Simulation summary

| Crystal | Symmetry | Case | Method | ⟨d⟩ from the doped site to its 14 NNs [Å] | ΔV/V (per-atom volumes) [%] |
|---|---|---|---|---|---|
| A15 Nb3Ge | Pm-3n | Mg substituting for Nb, 16.7% Mg | r²SCAN | 3.019 | 1.321 |